First-principles data

Na3As-type rubidium antimonide; HSE06 + spin-orbit coupling; σ/τ at zero doping and T = 600 K: 0.048 ×10¹⁸ per Ω m s; σ/τ at zero doping and T = 900 K: 0.51 ×10¹⁸ per Ω m s
CaPtP (Pmc2$_{1}$, #26); HSE06 + spin-orbit coupling; σ$_{c}$/τ (undoped, 300 K): 1.0 ×10¹⁸ per Ω m s; σ$_{c}$/τ (undoped, 600 K): 2.2 ×10¹⁸ per Ω m s; σ$_{c}$/τ (undoped, 900 K): 3.7 ×10¹⁸ per Ω m s
wurtzite GaAs (P63mc); HSE06 + spin-orbit coupling; σ/τ at zero doping and T = 600 K: 1.6e-05 ×10¹⁸ per Ω m s; σ/τ at zero doping and T = 900 K: 0.0019 ×10¹⁸ per Ω m s
tetragonal CsAuBr3 perovskite (I4/mmm); r2SCAN + spin-orbit coupling (remark: The undoped crystal's own electrons and holes change the coefficient by 10 μV/K or more up to 10¹⁹ per cm³ at 600 K and up to 10¹⁹ at 900 K, and the second set's often at heavier doping and lower temperature too. Those values hang on the gap, and on giving electrons and holes the same relaxation time. r2SCAN usually makes a gap too narrow. HSE06 gives these bands a gap of 0.72 eV); σ/τ at zero doping and T = 300 K: 0.0032 ×10¹⁸ per Ω m s; σ/τ at zero doping and T = 600 K: 0.37 ×10¹⁸ per Ω m s; σ/τ at zero doping and T = 900 K: 2.1 ×10¹⁸ per Ω m s
Ag$_{6}$SiO$_{4}$(SO$_{4}$) (I4$_{1}$/amd, #141); r2SCAN + spin-orbit coupling (remark: The undoped crystal's own electrons and holes change the coefficient by 10 μV/K or more up to 10¹⁹ per cm³ at 300 K, up to 10²⁰ at 600 K and up to 10²⁰ at 900 K, and the second set's often at heavier doping and lower temperature too. Those values, of which some even have their sign reversed, hang on the gap, and on giving electrons and holes the same relaxation time. r2SCAN usually makes a gap too narrow. HSE06 gives these bands a gap of 0.90 eV); σ/τ at zero doping and T = 300 K: 0.24 ×10¹⁸ per Ω m s; σ/τ at zero doping and T = 600 K: 1.5 ×10¹⁸ per Ω m s; σ/τ at zero doping and T = 900 K: 3.4 ×10¹⁸ per Ω m s
ScCuSi (Pnma); r2SCAN + spin-orbit coupling (remark: The undoped crystal's own electrons and holes change the coefficient by 10 μV/K or more up to 10²¹ per cm³ at 300 K, up to 10²¹ at 600 K and up to 10²¹ at 900 K, and the second set's often at heavier doping and lower temperature too. Those values hang on the overlap, and on giving electrons and holes the same relaxation time. r2SCAN can close a real gap. HSE06 gives these bands no gap); relaxation-time-normalized electrical conductivity of the undoped crystal parallel to the a axis at 300 K: 47 ×10¹⁸ per Ω m s; relaxation-time-normalized electrical conductivity of the undoped crystal parallel to the a axis at 600 K: 49 ×10¹⁸ per Ω m s; relaxation-time-normalized electrical conductivity of the undoped crystal parallel to the a axis at 900 K: 54 ×10¹⁸ per Ω m s; undoped conductivity σ along lattice vector b divided by scattering time τ at 300 K: 110 ×10¹⁸ per Ω m s; undoped conductivity σ along lattice vector b divided by scattering time τ at 600 K: 110 ×10¹⁸ per Ω m s; undoped conductivity σ along lattice vector b divided by scattering time τ at 900 K: 120 ×10¹⁸ per Ω m s
Li$_{3}$Ag$_{2}$Ge$_{3}$ (Pn$\bar{3}$m, #224); r2SCAN + spin-orbit coupling (remark: The undoped crystal's own electrons and holes change the coefficient by 10 μV/K or more up to 10²¹ per cm³ at 300 K, up to 10²¹ at 600 K and up to 10²¹ at 900 K, and the second set's often at heavier doping and lower temperature too. Those values, of which some even have their sign reversed, hang on the overlap, and on giving electrons and holes the same relaxation time. r2SCAN can close a real gap. HSE06 gives these bands no gap); σ/τ at zero doping and T = 300 K: 390 ×10¹⁸ per Ω m s; σ/τ at zero doping and T = 600 K: 410 ×10¹⁸ per Ω m s; σ/τ at zero doping and T = 900 K: 440 ×10¹⁸ per Ω m s
Cu$_{2}$HgGeSeS$_{3}$ (Cm, #8); HSE06 + spin-orbit coupling; σ/τ at zero doping and T = 600 K: 0.00044 ×10¹⁸ per Ω m s; σ/τ at zero doping and T = 900 K: 0.018 ×10¹⁸ per Ω m s
arsenic selenide (R$\bar{3}$m, #166); HSE06 + spin-orbit coupling; σ/τ at zero doping and T = 600 K: 0.0064 ×10¹⁸ per Ω m s; σ/τ at zero doping and T = 900 K: 0.14 ×10¹⁸ per Ω m s
Cu2CdGeTe3S (Cm); r2SCAN + spin-orbit coupling (remark: The undoped crystal's own electrons and holes change the coefficient by 10 μV/K or more up to 10¹⁸ per cm³ at 300 K, up to 10¹⁹ at 600 K and up to 10²⁰ at 900 K, and the second set's often at heavier doping and lower temperature too. Those values, of which some even have their sign reversed, hang on the gap, and on giving electrons and holes the same relaxation time. r2SCAN usually makes a gap too narrow. HSE06 gives these bands a gap of 0.66 eV); undoped σ/τ along the least conducting axis at 300 K: 0.040 ×10¹⁸ per Ω m s; undoped σ/τ along the least conducting axis at 600 K: 0.52 ×10¹⁸ per Ω m s; undoped σ/τ along the least conducting axis at 900 K: 1.7 ×10¹⁸ per Ω m s
ScNbS$_{4}$ (C2/m, #12); r2SCAN + spin-orbit coupling (remark: The undoped crystal's own electrons and holes change the coefficient by 10 μV/K or more up to 10²⁰ per cm³ at 300 K, up to 10²⁰ at 600 K and up to 10²⁰ at 900 K, and the second set's often at heavier doping and lower temperature too. Those values, of which some even have their sign reversed, hang on the gap, and on giving electrons and holes the same relaxation time. r2SCAN usually makes a gap too narrow. HSE06 gives these bands a gap of 0.32 eV); undoped σ/τ along the least conducting axis at 300 K: 0.51 ×10¹⁸ per Ω m s; undoped σ/τ along the least conducting axis at 600 K: 1.9 ×10¹⁸ per Ω m s; undoped σ/τ along the least conducting axis at 900 K: 4.4 ×10¹⁸ per Ω m s
parkerite-type Pd$_{3}$Bi$_{2}$Se$_{2}$; r2SCAN + spin-orbit coupling (remark: The undoped crystal's own electrons and holes change the coefficient by 10 μV/K or more up to 10²¹ per cm³ at 300 K, up to 10²¹ at 600 K and up to 10²¹ at 900 K, and the second set's often at heavier doping and lower temperature too. Those values, of which some even have their sign reversed, hang on the overlap, and on giving electrons and holes the same relaxation time. r2SCAN can close a real gap. HSE06 gives these bands no gap); undoped σ/τ along the least conducting axis at 300 K: 120 ×10¹⁸ per Ω m s; undoped σ/τ along the least conducting axis at 600 K: 120 ×10¹⁸ per Ω m s; undoped σ/τ along the least conducting axis at 900 K: 120 ×10¹⁸ per Ω m s